Computed values

When Nb2Zr2N3 (I4/mmm, #139) is calculated with DFT-PBE, the unit cell volume (Z = 2) is 180.4 Å³ and the volume per atom is 12.88 Å³.

We ran DFT-PBEsol on TiNbMo2 (P2/m) and found that its unit cell volume is 63.46 Å³ and its number of formula units Z is 1.

When LiBaPuBr6 (P-31c) is calculated with r2SCAN+U, the unit cell volume is 640.6 Å³, the number of formula units Z is 2 and the volume per atom is 35.59 Å³.

We ran DFT-r2SCAN on SrMoC (P-3m1, #164) and found that its unit cell volume is 115.3 Å³ and its number of formula units Z is 2.

When C11H10ClNO2S (P-1, #2) is calculated with r2SCAN+rVV10, the unit cell volume (Z = 2) is 555.9 Å³ and the volume per atom is 10.69 Å³.

When BaMnBiSb (Imm2, #44) is calculated with DFT-r2SCAN, the unit cell volume (16 atoms) is 515.2 Å³ and the volume per atom is 32.20 Å³.

When Hf4CuZn (P4/mmm, #123) is calculated with DFT-r2SCAN, the unit cell volume is 114.2 Å³ and the number of formula units Z is 1.

We ran GFN1-xTB (tight binding) on BAl3P2As2 (P3m1, #156) and found that its unit cell volume (Z = 1) is 153.9 Å³ and its volume per atom is 19.24 Å³.

We ran DFT-PBEsol on Ag2NiSn (Fm-3m, #225) and found that its unit cell volume (Z = 4) is 261.0 Å³.

We ran DFT-PBEsol on Na2AlF5 (Immm) and found that its unit cell volume (Z = 2) is 197.3 Å³ and its volume per atom is 12.33 Å³.

We ran DFT-PBEsol on Nb3Sn (Pm-3m) and found that its unit cell volume (Z = 1) is 72.64 Å³.

We ran DFT-r2SCAN on MgVB4 (P6/mmm, #191) and found that its unit cell volume (Z = 1) is 52.20 Å³ and its volume per atom is 8.700 Å³.